Calculated properties

r2SCAN+rVV10 predicts that the silver telluride AgTe$_{2}$ in P6$_{3}$/mmc, no. 194 has a volume of the conventional unit cell (6 atoms) of 183.7 Å³.

MACE-MPA-0 (machine-learned potential) predicts that Cr$_{3}$SiP in P-42$_{1}$m, no. 113 has a cell volume of 132.9 Å³, a number of formula units Z of 2 and a volume per atom of 13.29 Å³.

r2SCAN predicts that MgSc$_{2}$GaZrN$_{5}$ in P3m1, no. 156 has a cell volume V (10 atoms) of 119.2 Å³.

PBEsol gives ordered Mg$_{0.25}$Hg$_{0.5}$Zn$_{0.25}$S in Pmm2, no. 25 a volume of the conventional unit cell (8 atoms) of 184.5 Å³.